According to r²SCAN, Ta2Fe3Co (R-3m) has a unit cell volume (hexagonal axes, Z = 3) of 236.5 Å³.

At the r²SCAN level, Rb<sub>2</sub>AgHgF<sub>6</sub> (Fm-3m, No. 225) shows a unit cell volume of 703.6 Å³, a number of formula units Z of 4 and a volume per atom of 17.59 Å³.

According to r2SCAN+U+rVV10, NaMnCl<sub>5</sub> (C2/c, No. 15) has a unit-cell volume of 639.8 Å³ and a number of atoms in the cell of 28.

At the r²SCAN level, InGaP<sub>2</sub> (Pmc2<sub>1</sub>, No. 26) shows a cell volume V of 183.0 Å³ and a number of formula units Z of 2.

At the GGA-PBE level, CdHg2ZnS4 (Cm) shows a unit cell volume of 397.9 Å³ and a number of formula units Z of 2.

At the MACE-MPA-0 (machine-learned potential) level, La2TiScO6 (P4/mmm) shows a conventional cell volume of 128.7 Å³ and a number of atoms in the cell of 10.

At the HSE12s level, La3O2S (P-3m1) shows a cell volume V of 116.1 Å³, a number of atoms in the cell of 6 and a volume per atom of 19.35 Å³.

According to GGA-PBE, Ba<sub>2</sub>InTaO<sub>6</sub> (Fm-3m, No. 225) has a volume of the conventional unit cell of 587.2 Å³ and a number of atoms in the cell of 40.

According to GGA-PBEsol, Ti<sub>5</sub>CrRh<sub>4</sub> (P4/mmm, No. 123) has a cell volume of 142.0 Å³ and a number of atoms in the cell of 10.

According to rVV10, W<sub>3</sub>MoSe<sub>8</sub> (P-6m2, No. 187) has a volume of the conventional unit cell of 256.4 Å³ and a number of formula units Z of 1.

At the GGA-PBEsol level, Li<sub>2</sub>HgSiSe<sub>4</sub> (Fmm2, No. 42) shows a unit cell volume (Z = 4) of 752.3 Å³ and a volume per atom of 23.51 Å³.

At the HSE level, CuCrSe<sub>2</sub> (R3m, No. 160) shows a volume of the unit cell (hexagonal axes, 12 atoms) of 231.6 Å³ and a volume per atom of 19.30 Å³.

According to HSE, VTaO4 (I41md) has a cell volume of 265.0 Å³, a number of atoms in the cell of 24 and a volume per atom of 11.04 Å³.

According to r²SCAN, Ba<sub>3</sub>WB<sub>2</sub>O<sub>9</sub> (P1, No. 1) has a conventional cell volume (Z = 1) of 225.0 Å³ and a volume per atom of 15.00 Å³.

At the GGA-PBEsol level, LiTlS (P3m1, No. 156) shows a volume of the conventional unit cell of 67.98 Å³ and a number of atoms in the cell of 3.

At the PW91 level, D019 ZrNi<sub>3</sub> (P6<sub>3</sub>/mmc, No. 194) shows a volume of the unit cell (Z = 2) of 105.6 Å³.

According to r²SCAN, Al<sub>3</sub>B<sub>2</sub> (C2/m, No. 12) has a cell volume of 1023 Å³, a number of atoms in the cell of 80 and a volume per atom of 12.79 Å³.

According to PET-OMat-S+D3(BJ) (machine-learned potential), Sc<sub>5</sub>InGaN<sub>7</sub> (R3m, No. 160) has a unit cell volume (hexagonal axes) of 470.2 Å³ and a number of formula units Z of 3.

At the r²SCAN level, CaThSb2 (P4/mmm) shows a conventional cell volume of 130.7 Å³ and a number of atoms in the cell of 4.

At the r²SCAN level, RhAlSi (Pnma, No. 62) shows a cell volume V of 172.9 Å³ and a number of atoms in the cell of 12.

At the SevenNet-0 (machine-learned potential) level, K<sub>4</sub>HI<sub>3</sub> (P4/mmm, No. 123) shows a unit cell volume (Z = 1) of 349.4 Å³.

At the GGA-PBEsol level, zinc-blende CdS (F-43m, No. 216) shows a unit cell volume of 197.7 Å³, a number of atoms in the cell of 8 and a volume per atom of 24.71 Å³.

At the r²SCAN level, CaFeRhC<sub>2</sub> (I-4m2, No. 119) shows a volume of the unit cell of 130.0 Å³ and a number of formula units Z of 2.

According to HSE, TiNbWAl (Cmm2, No. 35) has a volume of the conventional unit cell of 130.9 Å³, a number of atoms in the cell of 8 and a volume per atom of 16.36 Å³.